Simulation summary

Compound; Space group; Case; Theory; Result
RbAlPH; P63mc; +3% biaxial strain in the (0001) plane, other dimensions held; B3LYP+SOC; lowest optical phonon at the zone centre (negative if imaginary) 53.91 cm⁻¹
BaSrMgAsP; Cmc21; holes; HSE06 + spin-orbit coupling; highest power factor over relaxation time (with a coefficient of at least 100 microvolt per K, 300 K) 6.3 ×10¹⁰ W/(m K² s)
Mn₂ScSiC; Cmcm, #63; -; r2SCAN; "absorption of a small sphere in water (400 to 700 nm) 15 μm²/μm³; absorption of a small sphere in water (700 to 1350 nm) 5.5 μm²/μm³"
VLuF₆; C2/m, #12; -; r²SCAN+U; "effective density of valence states at 300 K 9.2e+20 per cm³; distance to the next valence band of its spin 0.00 eV; distance to the valence top of the other spin 2.67 eV"
Ba2Mn2PO3F7; P21/c; -; r²SCAN+U; "energy above hull 0.0 meV/atom; density 4.43 g/cm³"
RuAgF₇; P2₁/c, #14; -; r²SCAN+rVV10; "hole density of states mass 5.8 m_e; effective density of valence states at 300 K 3.5e+20 per cm³; distance to the next valence band of its spin 0.00 eV"
NiPSe; Pmn2₁, #31; -; r2SCAN; "unscreened plasma energy of free electrons 4.28 eV; least unscreened plasma energy over polarisations 4.11 eV; lowest plasmon 21.13 eV; sunlight absorbed by an opaque piece 48 %; daylight through a 10 nm film 24 %; width of hyperbolic range 0.00 eV"
yttrium oxytungstate (Y₂WO₆); P2₁2₁2₁, #19; substitutional F impurity at the O site (F_O), Wyckoff position 4a at (0.08, 0.84, 0.03), chemical potentials most favourable to the defect; r²SCAN with HSE06 band edges; "formation energy with Fermi level at valence band top (charge +1) -3.18 eV; formation energy with Fermi level at valence band top (charge 0) 0.92 eV; formation energy with Fermi level at valence band top (charge -1) 6.68 eV"
vanadyl sulfate (VO(SO₄)); P1̄, #2; -; HSE06; "sizes of the largest moments within atomic spheres (V) 1.10 μB; sizes of the largest moments within atomic spheres (O) 0.28 μB"
Al₂MnSeS₃; P1, #1; -; r²SCAN and HSE06; "largest longitudinal e 0.21 C/m²; largest longitudinal d 3.3 pC/N; largest shear d 8.0 pC/N; size of hydrostatic d 0.1 pC/N; largest longitudinal g 50.3 mV m/N; largest thickness coupling k2 0.7 %"
V2Mn4GeSi; P4/mmm; -; PET-OMat-S (machine-learned potential); bulk modulus 191 GPa
Au₂Ho; I4/mmm, #139; -; r2SCAN; resistivity times mean free path along worst axis 16.6 ×10⁻¹⁶ Ω m²